First-principles data

With r2SCAN, we obtain for V7Co5H10 (space group P4/mmm) a volume of 7.9 Å³ per atom.
With r2SCAN, we obtain for HfPtZn2 (110) (space group Cmcm) a surface energy of 1.52 J/m².
Calculations on Ca3Ag2Si4 (space group C2/m) with r2SCAN yield a states at the Fermi level of 0.38 per eV per atom.
Calculations on MnGa2TeO8 (010) (space group Cmmm) (2 O termination above MnGa2TeO4, from the bulk band edges) with HSE06 yield a surface electron affinity of 5.83 eV.
With r2SCAN, we obtain for La6CoPd3 (space group P21/c) a field gradient Vzz (Co) of -6.25 ×10²¹ V/m², a field gradient's asymmetry (Co) of 0.99, a quadrupole coupling size (Co) of 63.5 MHz and a highest NQR line (Co) of 12.2 MHz.
With r2SCAN, we obtain for Pb5Se4Te (space group Immm) (remark: doubtful) a mean electron effective mass of 0.16 electron masses.
Calculations on NbPt2 (space group Immm) with r2SCAN+rVV10 yield a density of states within about 0.4 eV of the Fermi level of 0.533 states/eV per atom.
With r2SCAN, we obtain for ThRe4Si2 (space group Pnnm) a bulk modulus of 231 GPa.
With r2SCAN with HSE06 band edges, we obtain for Ti3Ga in contact with zirconia (remark: a learned potential made the glass; doubtful) a hole barrier of 4.14 eV.
With r2SCAN, we obtain for NiPt2Zn (space group P4/mmm) a volume of 13.6 Å³ per atom.
Calculations on B3PAsSb (space group Cm) with GW (G0W0 from HSE06) yield a calculated smallest direct gap of 1.809 eV.
Calculations on CaBe2N2 (space group I4/mcm) with DD-RSH-CAM yield a calculated excess of the least direct gap over the band gap by DD-RSH-CAM of 0.18 eV.
With r2SCAN+rVV10 with HSE06 band edges, we obtain for cadmium diphosphide (010) [Pna2_1] contacted by Mo3Te4 (10-11) [R-3] (remark: this method failed a lab check: a barrier's change between two metals on one substrate) an electron barrier of 1.80 eV and a hole barrier of 0.32 eV.
Calculations on AgZnInTe3 (space group Cm) with r2SCAN+SOC (remark: The undoped crystal's own electrons and holes change the coefficient by 10 μV/K or more up to 10¹⁸ per cm³ at 600 K and up to 10¹⁹ at 900 K, and the second set's often at heavier doping and lower temperature too. Those values hang on the gap, and on giving electrons and holes the same relaxation time. r2SCAN usually makes a gap too narrow. HSE06 gives these bands a gap of 0.87 eV) yield a undoped conductivity over relaxation time (best conducting, 300 K) of 0.00010 ×10¹⁸ per Ω m s, a undoped conductivity over relaxation time (best conducting, 600 K) of 0.034 ×10¹⁸ per Ω m s, a undoped conductivity over relaxation time (best conducting, 900 K) of 0.30 ×10¹⁸ per Ω m s, a undoped conductivity over relaxation time (second, 300 K) of 6.7e-05 ×10¹⁸ per Ω m s, a undoped conductivity over relaxation time (second, 600 K) of 0.023 ×10¹⁸ per Ω m s and a undoped conductivity over relaxation time (second, 900 K) of 0.20 ×10¹⁸ per Ω m s.
Calculations on Ti4SiC2Sb (space group P-6m2) with r2SCAN yield a quadrupole coupling size (Sb) of 348 MHz and a highest NQR line (Sb) of 104 MHz.
With r2SCAN, we obtain for Ti2Ta2NbC5 (space group R3m) a volume of 10.8 Å³ per atom.
Calculations on iron(II) fluoride (101) [P4_2/mnm] on top of disilicon dinitride oxide (100) [Cmc2_1] with r2SCAN+rVV10 with HSE06 band edges yield a valence offset (film less substrate) of 2.55 eV and a conduction offset (film less substrate) of -0.39 eV.
Calculations on TiPdZn (space group I4mm) with r2SCAN yield an interband ε2 (3 eV) of 14 and an interband ε2 (5 eV) of 9.9.
With r2SCAN+rVV10, we obtain for MoO2(OH)2·H2O (space group Pc) an electron mass within layers of 0.93 m_e, an electron density of states mass of 3.8 m_e, an effective density of conduction states at 300 K of 1.9e+20 per cm³, a distance to the next conduction band of 0.68 eV, a hole mass of 4.9 m_e and a hole mass within layers of 3.7 m_e.
With MACE-MPA-0 (machine-learned potential), we obtain for HfCoP (space group P-6m2) an elastic constant C44 of 103.4 GPa, a Poisson's ratio (Hill average) of 0.282, a longitudinal speed of sound in a polycrystal of 5.219 km/s, a transverse speed of sound in a polycrystal of 2.877 km/s and an elastic Debye temperature of 393.7 K.
With vdW-DF-cx, we obtain for Ta2NbIn (space group P4/mmm) a formation energy of 0.03 eV per atom.
With Stillinger-Weber (force field), we obtain for zinc-blende cadmium telluride (space group F-43m) (-0.5% uniaxial strain along [111]) an energy relative to the unstrained cell of 0.158 meV/atom and a uniaxial stress, positive in tension of -0.298 GPa.
Calculations on Ti4InGaC2 (space group R-3m) with HSE06 yield a calculated band gap of 0.00 eV.
With r2SCAN, we obtain for stannite Cu2MnSnS4 (space group I-42m) a sizes of spin moments (with spin-orbit coupling, Mn) of 4.15 μB.